First-principles data

Formula, Symmetry, Theory, Remark, Result
monoclinic Sr3Pa2ZrN6, "C2/m, no. 12", DFT (r2SCAN), -, unit cell volume 383.5 Å³; number of formula units Z 2
tetragonal NbRu, -, DFT (PBE), -, cell volume 31.96 Å³; number of formula units Z 1; volume per atom 15.98 Å³
tetragonal TiMoRh3Co3, "P-4m2, no. 115", DFT (PBEsol), -, unit cell volume 99.75 Å³; number of formula units Z 1; volume per atom 12.47 Å³
FrRbMnF6, F-43m, hybrid DFT (HSE06), -, cell volume (Z = 4) 732.6 Å³; volume per atom 20.35 Å³
orthorhombic ordered Cd0.75Hg0.25Se0.5S0.5, "Amm2, no. 38", DFT (PBEsol), -, unit-cell volume 426.6 Å³; number of atoms in the cell 16; volume per atom 26.66 Å³
Ti2Ni3Pd3, C222, DFT (PBEsol), doubtful: it relaxed to a cell whose proportions differ from the given one's by over 8%, volume of the unit cell 208.5 Å³; number of atoms in the cell 16
trigonal InAl2P2Sb, "P3m1, no. 156", PET-OMAD-S (machine-learned potential), -, conventional cell volume (Z = 1) 146.3 Å³; volume per atom 24.38 Å³
tetragonal Cs2HgGeTe4, "I-42m, no. 121", r2SCAN+rVV10, -, volume of the unit cell 607.2 Å³; number of formula units Z 2
monoclinic NbWMoS6, "Cm, no. 8", rVV10, -, unit cell volume (Z = 2) 340.0 Å³; volume per atom 18.89 Å³
hexagonal Eu2Re3Ru, "P63/mmc, no. 194", PBE+U, -, cell volume (12 atoms) 231.5 Å³; volume per atom 19.29 Å³
rhombohedral Ag6RhF12, "R-3, no. 148", DFT (r2SCAN), -, cell volume V (hexagonal axes) 829.4 Å³; number of formula units Z 3; volume per atom 14.55 Å³
trigonal CaZn2Al2Ge2, "P-3m1, no. 164", DFT (r2SCAN), -, unit cell volume 429.2 Å³; number of formula units Z 3